Computed values

formula, space group, method, mean imaginary part of the interband dielectric function from 800 to 2500 nm
SrAu4Cd2, I4/mmm, DFT-r2SCAN, 29
Sc3SnCN, P-3m1, DFT-r2SCAN, 21
Fe3Ni3Rh2, Pmmm, DFT-r2SCAN, 34
Hf4NbRu5, P4/mmm, DFT-r2SCAN, 33
ZrSiS, P4/nmm, DFT-r2SCAN, 11
LaYIr, C2/m, DFT-r2SCAN, 24
MnNiZn, Imm2, DFT-r2SCAN, 9.3
Rh4Cu3, I4/mmm, DFT-r2SCAN, 79
Sc2AlGe, P21/m, DFT-r2SCAN, 23
ZrNb2Ru5B2, Cmmm, DFT-r2SCAN, 16
Ba2Rh2In3, C2/m, DFT-r2SCAN, 34
CoPdSb4, P2/m, DFT-r2SCAN, 23
YHfAu4, P4/mmm, DFT-r2SCAN, 17
Zr4C2AsS, P-6m2, DFT-r2SCAN, 22
ZrRuIn5, P4/mmm, DFT-r2SCAN, 22
TiRh4Zn2Sn, P4/mmm, DFT-r2SCAN, 20
La3Rh2Ge3, Cmcm, DFT-r2SCAN, 32
Ca3Ni2Cu2P4, P-3m1, DFT-r2SCAN, 13
LaRh6GeSb3, P-6m2, DFT-r2SCAN, 23
Nb5S4, I4/m, DFT-r2SCAN, 36
ordered Rh2As0.8P0.2, R-3m, DFT-r2SCAN, 15
Sr2Mg4GaSn3, P-4m2, DFT-r2SCAN, 11
ThPt3Si, I4mm, DFT-r2SCAN, 37
Nb2RuAu, P4/mmm, DFT-r2SCAN, 44
Ti3Zn2In, P4/mmm, DFT-r2SCAN, 26
SrPdAgSb2, I-4m2, r²SCAN+rVV10, 17
MgAu5Ge, P4/mmm, DFT-r2SCAN, 31
La2Ni3SnGe4, P-4m2, DFT-r2SCAN, 31
NbInSb, Fddd, DFT-r2SCAN, 25
TaV5C4, C2/m, DFT-r2SCAN, 42
Sr2Pt2GaSn3, Cm, DFT-r2SCAN, 26
Ti2InC, R-3m, DFT-r2SCAN, 27